Simulation summary

Ge2Y2Te5 in P-3m1
functional: rev-vdW-DF2
unit-cell volume: 278.1 Å³
number of formula units Z: 1

AgAlCrTaVW in P3m1, no. 156
functional: r²SCAN
cell volume (Z = 13): 1228 Å³

H12MnO12V3 in P1, no. 1
functional: r2SCAN+U+rVV10
cell volume: 212.0 Å³
number of formula units Z: 1
volume per atom: 7.570 Å³

BaSrZr2O6 in I-42m
functional: rigid-ion Morse (force field)
cell volume V: 290.3 Å³
number of formula units Z: 2

Ir2LaOs2Si4Sr in P4mm, no. 99
functional: r²SCAN
unit-cell volume (Z = 1): 177.6 Å³
volume per atom: 17.76 Å³

Sr2OF2 in P-3m1
functional: r²SCAN
volume of the unit cell (Z = 1): 82.75 Å³
volume per atom: 16.55 Å³

BeFe2Ge3Ti3 in Pmmn, no. 59
functional: r2SCAN+rVV10
unit cell volume (Z = 2): 251.1 Å³
volume per atom: 13.95 Å³

Cu2Se2SiTe2Zn in C2, no. 5
functional: r2SCAN+rVV10
volume of the unit cell (Z = 2): 374.6 Å³

beta-niobium subnitride in P-31m, no. 162
functional: r²SCAN
unit-cell volume: 121.2 Å³
number of formula units Z: 3
volume per atom: 13.47 Å³

Li2SiO3 in Cmc21
functional: r²SCAN
unit cell volume: 234.0 Å³
number of formula units Z: 4

Pr2CoCrO6 in R-3
functional: SevenNet-l3i5 (machine-learned potential)
unit cell volume (hexagonal axes, Z = 3): 359.8 Å³

Lu in P63/mmc
functional: PBE
unit cell volume (2 atoms): 58.32 Å³
volume per atom: 29.16 Å³

Cr3MnTe4 in P-42m, no. 111
functional: PBEsol
unit cell volume (8 atoms): 202.4 Å³

AuPS2 in Cm, no. 8
functional: HSE06+D3
volume of the conventional unit cell: 176.3 Å³
number of formula units Z: 2
volume per atom: 22.04 Å³

SiTi2Zn in Pmmm, no. 47
functional: PET-OMat-S (machine-learned potential)
unit cell volume: 59.89 Å³
number of atoms in the cell: 4

CuIn5Pd4 in P3m1, no. 156
functional: PBEsol
conventional cell volume: 181.1 Å³
number of atoms in the cell: 10
volume per atom: 18.11 Å³